Computed values

Task: estimate the DFT-HSE06 result for Ca3FeRuO8 (R3m, no. 160) (remark: another spin order may be lower).
Answer: magnetic moment per formula unit 5.22 μB

Q: What does r2SCANh give for Li2AgFeF6 (R3)?
A: The net moment per formula unit is 0.00 μB.

Q: What does DFT-r2SCAN give for CsNb9Se18 (C2/m)?
A: The magnetic moment is 0.00 μB per formula unit.

Task: estimate the PBE+U result for Cs2KV2F9 (P63/mmc) (remark: another spin order may be lower).
Answer: magnetic moment per formula unit 4.00 μB

Q: What does r2SCAN+U give for Na3Ni3PtO8 (P-1, no. 2) (remark: the magnetic order is undecided)?
A: The magnetic moment is 3.0 μB per formula unit.

Q: What does DFT-r2SCAN give for Lu4In2O (I4/mmm)?
A: The magnetic moment is 0.00 μB/formula unit.

Task: estimate the DFT-r2SCAN result for Zr2BTe (P63/mmc).
Answer: total magnetic moment 0.00 μB/formula unit

Q: What does LAK give for FePtNi2 (P2/m) (remark: another spin order may be lower)?
A: The total magnetic moment is 5.11 μB per formula unit.

Q: What does DFT-r2SCAN give for Nb2FeCo2Sb3 (R3m)?
A: The net magnetic moment per f.u. is 0.00 μB.

Task: estimate the DFT-r2SCAN result for Ba2CuSi (Cmcm, no. 63).
Answer: net magnetic moment 0.00 μB per formula unit

Task: estimate the DFT-HSE06 result for chernovite-(Y) (YAsO4).
Answer: magnetic moment per formula unit 0.00 μB

Q: What does DFT-r2SCAN give for CrAu4Al (Pmmm, no. 47)?
A: The magnetic moment is 0.00 μB/formula unit.